Compound; Space group; Functional; Result
ZrSnS3; Pnma; LAK; "volume of the conventional unit cell 524.4 Å³; number of formula units Z 4; volume per atom 26.22 Å³"
Nb4GaC2P; P-6m2; MACE-MPA-0 (machine-learned potential); volume of the conventional unit cell (8 atoms) 114.2 Å³
Ga2Al2N3As; P3m1; hybrid DFT (HSE06); volume of the conventional unit cell (8 atoms) 105.9 Å³
SeBrCl3; I-43m; r²SCAN+D4; volume of the conventional unit cell (Z = 8) 1192 Å³